Simulation summary

formula & space group & system & functional & remark & result \\
\hline
Ca$_{2}$MgBi$_{2}$ & Ibam & - & r2SCAN shifted to the HSE06 gap + spin-orbit coupling & - & long-wavelength refractive index 3.32; high-frequency relative permittivity 11.0; refractive index n (λ = 589 nm) 4.22; Δn (long-wavelength limit) 0.103; birefringence value (Δn) at λ = 589 nm 0.389; direct absorption onset at α = 1 μm⁻¹ 1.18 eV \\
Hf$_{4}$ON & P2$_{1}$/c & - & r2SCAN & - & elastic stiffness constant C$_{46}$ -0.3 GPa \\
Ti$_{6}$Nb$_{2}$Bi & P2$_{1}$/m & - & r2SCAN & - & formation energy per atom 0.0 eV per atom \\
Ba$_{2}$OTe & P4/nmm & - & r2SCAN+rVV10 & - & net magnetization 0.0 μB/atom \\
Rh$_{2}$SnSb & Pmn2$_{1}$ & - & r2SCAN & - & real part of the relative permittivity at 633 nm 5.0; imaginary dielectric function ε$_{2}$(633 nm) 22 \\
TiN on top of ZnSe(110) & - & - & r2SCAN with HSE06 band edges & this method failed a lab check: a barrier's change between two contacts on one III–V crystal; this method failed a lab check: a barrier's change between two nitrides or other such compounds on Si or Ge & φ$_{Bn}$ 1.12 eV; φ$_{Bp}$ 1.17 eV \\
Ag$_{6}$Au$_{3}$In$_{2}$ & C2/m & - & r2SCAN & - & mean atoms-in-molecules (AIM) basin volume for Ag 17.0 Å³; mean atoms-in-molecules (AIM) basin volume for Au 20.8 Å³; mean atoms-in-molecules (AIM) basin volume for In 17.0 Å³ \\
CaIn2F8 & C2/m & Nd on Ca's site, in the growth that favours it most & r2SCAN with HSE06 band edges & - & E$_{f}$(q = +1, E$_{F}$ = E$_{VBM}$) -4.66 eV; E$_{f}$(q = 0, E$_{F}$ = E$_{VBM}$) 1.11 eV; E$_{f}$(q = -1, E$_{F}$ = E$_{VBM}$) 7.13 eV \\
Sr2Rh5B4 & Fmmm & - & r2SCAN & - & electrical resistivity along the a axis at room temperature 44 μΩ·cm; ρ (I ∥ b) at room temperature 45 μΩ·cm; ρ (I ∥ c) at room temperature 46 μΩ·cm \\
SrLaPS & R3m & - & r2SCAN+rVV10 & - & mean Bader charge on strontium atoms 1.48 e; mean Bader charge on lanthanum atoms 1.78 e; mean Bader charge on phosphorus atoms -1.81 e; mean Bader charge on sulfur atoms -1.45 e \\
Ag$_{3}$BiS$_{3}$ & R3c & - & r2SCAN & - & largest longitudinal piezoelectric stress constant 0.83 C/m²; max. longitudinal piezo coefficient d 42.5 pC/N; largest shear component of the piezoelectric strain tensor 48.1 pC/N; magnitude of the hydrostatic piezoelectric strain constant 22.5 pC/N; maximum g$_{33}$ over all directions 287 mV m/N; max. thickness-mode k² 15.2 % \\
Pd$_{3}$Cu$_{2}$In & Cmmm & - & r2SCAN & - & mean Bader charge on palladium atoms -0.38 e; mean Bader charge on copper atoms 0.21 e; mean Bader charge on indium atoms 0.73 e \\
LaNiAuGe$_{2}$ & I-4m2 & - & r2SCAN & - & lightness (L*) 74; redness (a*) -4; yellowness (b*) 1; CIELAB chroma C* 4 \\
SrS$_{2}$ & I4/mcm & - & r2SCAN & - & pressure derivative of the band gap -5.5 meV/GPa; calculated V(dE_g/dV) 0.29 eV; calculated volume deformation potential of the minimum direct band gap 0.81 eV; bulk modulus B 52.5 GPa \\
Li6PO5I & F-43m & - & HSE06 & - & calculated energy band gap 6.9 eV \\
Hf$_{4}$RhIn & P4/mmm & +2.4% biaxial strain in the (001) plane, other dimensions held & LDA & - & density of electronic states g(E) within roughly 0.2 eV on either side of the Fermi level 0.717 states/eV per atom \\
Er$_{5}$GeS$_{4}$ & I4/m & - & r2SCAN & 4f moments left out & net magnetization 0.0 μB/atom \\
Tl$_{3}$AlS$_{3}$ & P2$_{1}$/c & - & r2SCAN+rVV10 & - & V/N 27 Å^3/atom \\
Sc2MgZr & R3m & - & r2SCAN & - & width of the hyperbolic region 0.00 eV; mean imaginary part of the interband dielectric function from 800 to 2500 nm 50 \\
NaTlSnBr$_{6}$ & P-31c & - & r2SCAN+rVV10 & - & electron effective mass m* 1.80 m_0 \\
LaZn2Al2 & P4/nmm & - & r2SCAN & - & real part of the relative permittivity at 633 nm 1.0; imaginary dielectric function ε$_{2}$(633 nm) 27 \\
Ba3CaSe4 & Cmmm & - & r2SCAN+rVV10 & - & rms displacement of Ba along the a axis at 298 K 0.101 Å; root mean square displacement (RMSD) of Ba along the crystallographic b axis at 298 K 0.102 Å; square root of the c-axis mean-square displacement (MSD) of Ba at 298 K 0.098 Å; rms displacement of Ca along the a axis at 298 K 0.112 Å; root mean square displacement (RMSD) of Ca along the crystallographic b axis at 298 K 0.112 Å; square root of the c-axis mean-square displacement (MSD) of Ca at 298 K 0.119 Å \\
LaPtSb & P3m1 & - & r2SCAN+rVV10 & - & worst-axis resistivity scaling figure of merit ρ$_{0}$ × λ 37.3 ×10⁻¹⁶ Ω m² \\
Yb$_{3}$Ge$_{5}$ & P-62m & - & r2SCAN & - & plasma frequency 2.68 eV; RMS Fermi velocity 3.08 ×10⁵ m/s; interconnect figure of merit ρλ 23.1 ×10⁻¹⁶ Ω m²; smallest intraband plasma frequency 2.61 eV; largest principal plasma frequency 2.71 eV; figure of merit ρλ along the optimal transport axis 20.2 ×10⁻¹⁶ Ω m² \\